Simulation summary

* Sc₂ZnO₄ (R3m): PET-OMat-S (machine-learned potential) lowest optical phonon frequency at Γ (imaginary shown as negative) 91.92 cm⁻¹, directionally averaged lattice thermal conductivity κL at 300 K 5.777 W m⁻¹ K⁻¹, κL perpendicular to c at 300 K 6.751 W m⁻¹ K⁻¹, lattice thermal conductivity in the c direction at 300 K 3.829 W m⁻¹ K⁻¹, average κL at 300 K (isotopically pure) 5.825 W m⁻¹ K⁻¹
* Pr2O2Se (P-3m1), at 600 K: r2SCAN heat-carrier mean free path (median) 22 nm, median speed of heat-carrying phonons 2.5 km/s, median τ of heat-carrying phonons 9.0 ps
* CrV₂MoO₆ (R3): r2SCAN+U K0 218 GPa
* Zn₂PtO₄ (Imma), temperature: 300: r2SCAN c-axis phonon thermal conductivity κph at T = 300 K (Boltzmann transport equation, r²SCAN meta-GGA) 17.71 W m⁻¹ K⁻¹
* P-3m1 CaMg2As2(0001) on R-3m GeSb2Te4(0001): r2SCAN+rVV10 work of separation per unit area 0.479 J m-2, shortest interatomic distance across the interface 2.97 Å, potential step due to the interface dipole -0.484 eV
* a-Si₀.₈Zn₀.₂O₁.₈/4H-SiC: r2SCAN (remark: a learned potential made the glass) density ρ of the insulating film 2.58 g/cm3, ion-clamped dielectric constant of the insulator 2.26
* serrabrancaite (MnPO₄·H₂O): r2SCAN+U average on-site force constant of Mn 344 N/m, average on-site force constant of H 248 N/m, average on-site force constant of P 970 N/m, average on-site force constant of O 390 N/m
* Sr₄ZrPb₃O₁₂ (P-1), under biaxial strain of +0.8% in the (010) plane: r2SCAN low-frequency dielectric constant 25.3
* SrAl₂Te₂Se₂ (Cccm), at 600 kelvin: r2SCAN+rVV10 frequency below which phonons contribute 50% of κL 39 cm⁻¹, frequency below which phonons contribute 90% of κL 321 cm⁻¹
* CuMnS₂(11-20) slab (R3m): r2SCAN work function 5.47 eV
* Tl₂Hg₃Se₄ (C2/c): OFR2 heat of formation -0.30 eV atom⁻¹
* Au₃In₂Sb (Cmcm): r2SCAN Sb 5s orbital occupancy per atom 1.8, occupied Sb 5s band centre relative to EF -9.34 eV, Sb 5p orbital occupancy per atom 3.4, occupied Sb 5p band centre relative to EF -3.50 eV